DFT results

According to r²SCAN, Mg5Ag4Au (P4/mmm) has a unscreened plasma energy of free electrons of 8.06 eV, a least unscreened plasma energy over polarisations of 7.90 eV, a lowest plasmon of 7.99 eV, a plasmonic quality −ε1/ε2 at 633 nm of 0.86, a sunlight absorbed by an opaque piece of 17 % and a daylight through a 10 nm film of 21 %. According to MS0, AuSnSb (P3m1) (remark: doubtful) has an energy relative to the P-43m structure of -50.12 meV/atom. According to r²SCAN, CaSnIrO6 (P-31c) has a vibrational free energy (50 K) of 68 meV/atom, a vibrational free energy (100 K) of 66 meV/atom, a vibrational free energy (200 K) of 57 meV/atom, a vibrational free energy (298 K) of 41 meV/atom, a vibrational free energy (600 K) of -45 meV/atom and a vibrational free energy (1000 K) of -213 meV/atom. According to r²SCAN with HSE06 band edges, interstitial O in inverse spinel magnesium gallate (Imma) (remark: further charges may be stable) has a transition level above valence band (+1/0) of 1.26 eV, a transition level below conduction band (+1/0) of 3.29 eV, a transition level above valence band (0/-2) of 3.71 eV and a transition level below conduction band (0/-2) of 0.84 eV. According to r²SCAN+rVV10, germanium diselenide (010) (Fdd2) (a half-occupied layer of Se termination above Ge, from the bulk band edges) has a surface electron affinity of 4.73 eV. At the r²SCANh level, CeOs4P12 (Im-3) shows a formation energy of -0.76 eV per atom. At the GGA-PBEsol level, TaV4CN4 (P3m1) shows a lowest optical phonon at the zone centre (negative if imaginary) of 116.3 cm⁻¹, a resistivity from phonons at 300 K (in the basal plane) of 22.48 μΩ cm, a resistivity from phonons at 300 K (along c) of 164.2 μΩ cm, an electron-phonon coupling constant λ of 0.252 and an electrons' mean free path at 300 K of 5.926 nm. According to r²SCAN+U, Mg6MnVO8 (P4/mmm) (temperature: 600 K) has a cubic forces at classical thermal displacements percent of harmonic of 19 and a four phonon percent of heat carrying phonons scattering of 14. At the r²SCAN+rVV10 level, stannous fluoroborate (C2/m) shows a nearest neighbours (B–F) of 1.40 Å and a nearest neighbours (Sn–F) of 2.50 Å. At the r²SCAN level, Ba2Mg4In3Sn (P-4m2) shows an electrons per atom (filled shells, Sn 5s) of 1.7, a band centre from the Fermi level (filled shells, Sn 5s) of -7.03 eV, an electrons per atom (filled shells, Sn 5p) of 3.6 and a band centre from the Fermi level (filled shells, Sn 5p) of -1.99 eV. According to GGA-PBEsol, BaSrPd2Si2Ge4 (Amm2) has a formation energy of -0.61 eV per atom. According to PET-OMat-S (machine-learned potential), LaCeNi2Bi2 (P-4m2) has a volume of 24.7 Å³ per atom. At the r²SCAN level, Th3Si2S (Immm) shows a magnetic moment of 0.00 μB per atom. At the DD-r²SCANH level, calcium cyanamide (C2/m) shows a calculated band gap of 6.04 eV. At the r²SCAN level, BaMg10Al2 (Fmmm) shows a states at the Fermi level per eV per atom of its element (Ba 5d) of 0.94 and a states at the Fermi level per eV per atom of its element (Al 3p) of 0.45. According to r²SCAN+rVV10, C16H18OS (P-1) has an electron effective mass of 2.40 electron masses. According to r²SCAN, KMg5Ga3 (Cmcm) has a formation energy of -0.08 eV per atom. At the r²SCAN+rVV10 level, K2Ag2NpSe4 (C2/m) shows an electron mass (along b) of 4.9 m_e, an electron mass (at 5° from the normal to the bc plane) of 5.6 m_e and an electron mass (at 5° from c) of 18 m_e. At the LDA level, MoZrSeTe3 (P3m1) ([11-20], [0001] shear strain component = +2.25%) shows a density of states within about 0.4 eV of the Fermi level of 0.358 states/eV per atom. At the r²SCAN level, La2Ni2Ge3 (Cmcm) shows a unscreened plasma energy of free electrons of 2.05 eV, a least unscreened plasma energy over polarisations of 1.65 eV, a lowest plasmon of 14.79 eV, a sunlight absorbed by an opaque piece of 49 %, a daylight through a 10 nm film of 25 % and a width of hyperbolic range of 0.00 eV. According to r²SCAN, ZrTaCo (Fmmm) has a bulk modulus of 178 GPa. At the HSE level, Rb2Ga2As2O7 (P-3m1) shows a calculated least direct gap of 5.59 eV and a calculated band gap with spin-orbit coupling of 5.54 eV. At the r²SCAN shifted to the HSE06 gap level, Y3(BO3)S3 (P-1) shows a refractive index at long wavelengths of 2.29, an electronic permittivity of 5.24, a refractive index at 589 nm of 2.39, a birefringence at long wavelengths of 0.055, a birefringence at 589 nm of 0.071 and an onset of direct absorption at 1 per μm of 3.02 eV. At the r²SCAN level, the (41-50) surface of La3IrCd3 (R-3) shows a surface energy of 0.81 J/m². At the GGA-PBEsol level, TlPbGaBr6 (P3) shows a volume of 32.2 Å³ per atom. At the GGA-PBEsol level, In32P31N (P-43m) (compare: mixture) shows a volume in PBEsol of 25.01 Å³ per atom and a formation energy in PBEsol of -0.193 eV per atom. According to r²SCAN shifted to the HSE06 gap, Ag5Sc2F12 (C2/m) has a calculated onset above band gap of 0.03 eV, an onset of direct absorption at 10 per μm of 2.49 eV, a direct absorption at 589 nm of 7.1 per μm and an efficiency of an ideal solar cell 0.5 μm thick by direct absorption of 25.4 %. According to r²SCAN, HfNbTi2C4 (P2/m) has a density of states within about 0.2 eV of the Fermi level of 0.221 states/eV per atom. According to r²SCAN+U, PbFe(SeO4)2 (C2/m) has an electron mass (along b) of 0.44 m_e, an electron mass (at 3° from the normal to the ab plane) of 0.66 m_e and an electron mass (at 3° from a) of 0.94 m_e. At the r²SCAN level, Zr4Cu3Au (Pmm2) shows a formation energy of -0.23 eV per atom. According to a dielectric-dependent hybrid + SOC, a K0.5Ag0.5TaO3/Sr0.5Pb0.5TiO3 heterostructure (substrate: SrTiO3(001)) (remark: this method failed a lab check: barrier for electrons) has an electron barrier from the first layer into the second of -0.108 eV. At the r²SCAN level, La2O2ICl (P4mm) shows a hole mass (in the ab plane) of 0.85 m_e and a hole mass (along c) of 3.8 m_e.